Simulation summary

At the PBEsol+DMFT level, Ru4Cu [I4/m] shows a γ<sub>el</sub> of 17.950 mJ/(mol K²). At the PBEsol+DMFT level, B1 Te1 Ti2 [R-3m] (with the lattice vectors of Hf<sub>2</sub>BTe) shows a γ<sub>el</sub> of 8.848 mJ/(mol K²). At the PBEsol+DMFT level, Co2 Ni1 Ti1 [P4/mmm] shows a γ<sub>el</sub> of 19.068 mJ/(mol K²). According to PBEsol+DMFT, Cu1 Ni2 Se6 [C2/m] (uniaxially strained by +1% along [010]) has a γ<sub>el</sub> of 12.078 mJ/(mol K²). At the PBEsol+DMFT level, LaNi4Si [Cmmm] shows a γ<sub>el</sub> of 12.084 mJ/(mol K²). At the PBEsol+DMFT level, Co1 Fe1 Si1 [Pnma] shows a γ<sub>el</sub> of 19.743 mJ/(mol K²). At the PBEsol+DMFT level, Ni1 P1 Sb1 Zr2 [P6<sub>3</sub>/mmc] shows a γ<sub>el</sub> of 7.335 mJ/(mol K²). According to PBEsol+DMFT, Mo1 S4 V1 [C2/m] has a γ<sub>el</sub> of 8.406 mJ/(mol K²). According to PBEsol+DMFT, Nb1 Ta1 Zn6 [P4/mmm] has a γ<sub>el</sub> of 6.384 mJ/(mol K²). At the PBEsol+DMFT level, NiCo2Sn2 [Pmma] shows a γ<sub>el</sub> of 18.915 mJ/(mol K²). At the PBEsol+DMFT level, TiPtTe4 [P-3m1] shows a γ<sub>el</sub> of 7.530 mJ/(mol K²). According to PBEsol+DMFT, Ni4 Ta3 [I4/mmm] (uniaxially strained by -2% along [100]) has a γ<sub>el</sub> of 9.450 mJ/(mol K²). At the PBEsol+DMFT level, anti-CdI2-type Ti<sub>2</sub>O (+4.5% [0001]/[1-100] shear strain) shows a γ<sub>el</sub> of 3.057 mJ/(mol K²). According to PBEsol+DMFT, MgScRhPt [F-43m] has a γ<sub>el</sub> of 4.188 mJ/(mol K²). According to PBEsol+DMFT, a (110)-cut slab of Ti1 V2 (around 9 angstroms thick, outermost titanium swapped out for scandium) has a γ<sub>el</sub> of 15.891 mJ/(mol K²). According to PBEsol+DMFT, Fe2 La1 Mn2 P4 Y1 [C222] has a γ<sub>el</sub> of 18.01 mJ/(mol K²). At the PBEsol+DMFT level, Re1 Sb4 V1 [Cm] shows a γ<sub>el</sub> of 10.860 mJ/(mol K²). According to PBEsol+DMFT, a (110)-oriented surface of Co1 Mo1 Nb2 [Fm-3m] (4.4 Å slab) has a γ<sub>el</sub> of 25.424 mJ/(mol K²). According to PBEsol+DMFT, BaNb5O8 [P4/m] has a γ<sub>el</sub> of 5.10 mJ/(mol K²). According to PBEsol+DMFT, a (10-10)-cut slab of As1 Pd1 Rh1 (≈11-Å-thick layer with the outermost Pd substituted by Pt, indices in the ordered crystal's lattice basis) has a γ<sub>el</sub> of 2.739 mJ/(mol K²). According to PBEsol+DMFT, Mn5 Nb4 Zr1 [P4/mmm] has a γ<sub>el</sub> of 16.46 mJ/(mol K²). At the PBEsol+DMFT level, V8Pd [I4/mmm] shows a γ<sub>el</sub> of 27.684 mJ/(mol K²). At the PBEsol+DMFT level, Co1 Ta1 Te5 [Cmcm] shows a γ<sub>el</sub> of 9.331 mJ/(mol K²). At the PBEsol+DMFT level, a (110)-oriented surface of Cu2 Fe1 Sc8 [C2/m] (4.5 Å slab) shows a γ<sub>el</sub> of 27.10 mJ/(mol K²).